Simulation summary

r2SCAN+rVV10 predicts that Na2Ti5O8N2 (Cm) has a unit cell volume of 410.4 Å³, a number of formula units Z of 2 and a volume per atom of 12.07 Å³. r2SCAN+rVV10 predicts that triclinic LaNbSe4 (P-1, #2) has a unit-cell volume of 1706 Å³, a number of formula units Z of 12 and a volume per atom of 23.70 Å³. PET-OMat-S (machine-learned potential) predicts that tetragonal Rh4NiPtAl6 (I4/mmm, #139) has a conventional cell volume of 324.6 Å³, a number of atoms in the cell of 24 and a volume per atom of 13.53 Å³. r2SCAN+rVV10 predicts that monoclinic BiFeInTe4 (Pc, #7) has a volume of the conventional unit cell (Z = 4) of 903.6 Å³ and a volume per atom of 32.27 Å³. RPBE gives triclinic Ba2B10O17 (P-1, #2) (remark: it relaxed far from the starting structure) a cell volume V of 683.2 Å³ and a number of atoms in the cell of 58. r2SCAN+rVV10 predicts that orthorhombic InSbTe3 (Pnma, #62) has a unit cell volume of 667.6 Å³ and a number of atoms in the cell of 20. r2SCAN predicts that trigonal Zr16Al4C13S7 (P3m1, #156) has a cell volume (Z = 1) of 590.4 Å³. r2SCAN+U gives hexagonal LaV3O6 (P63, #173) a unit cell volume (Z = 6) of 704.4 Å³.